Calculated properties

Calculations on MnHfTaO6 (P42nm) with r2SCAN+U (remark: has imaginary modes) yield a minimum phonon frequency (negative if imaginary) of -162 cm-1 and a high-frequency edge of the phonon DOS of 812 cm-1.

Calculations on HfNi6Sb (P4/mmm) with N12 yield a theoretical E_g of 0.00 eV.

Calculations on K3SnAs3 (Cm) with r2SCAN+rVV10 yield a real dielectric function ε_1(633 nm) of 9.3 and an imaginary part of the dielectric function at 633 nm of 2.9.

With r²SCAN, we obtain for ZrFeGe2 (Pbam) a modulus of rigidity (G) of 80 GPa and a Young's modulus of elasticity of 200 GPa.